Computed values

| Formula | Space group | System | Theory | Result |
|---|---|---|---|---|
| BaLa2RuO7 | P21/c | 99Ru Mössbauer spectrum | r²SCAN | isomeric shift of ruthenium referred to Ru metal 0.29 mm/s; (Vxx − Vyy)/Vzz at the Ru site 0.32 |
| Pt3Ge2 | Cmcm | (010) surface, ending in Pt over 2 Ge and, on the other side, ending in 2 Pt over Ge | r²SCAN | mean surface energy γ 1.33 J m-2; tensile surface stress averaged over both faces and all in-plane directions 1.6 N/m |
| Ca2YPt4Ga3 | P-4m2 | - | r²SCAN | colour parameter L* 76; CIE a* 5; CIELAB yellow-blue coordinate b* 1; CIELAB chroma C* 6 |
| MoMgSr2O6 | I4/m | strontium vacancy | r²SCAN with HSE06 band edges | (2+/+) double donor level above the valence band 0.86 eV; (2+/+) double donor level below the conduction band 2.68 eV; (-/2-) double acceptor level above the valence band 1.06 eV; (-/2-) double acceptor level below the conduction band 2.48 eV |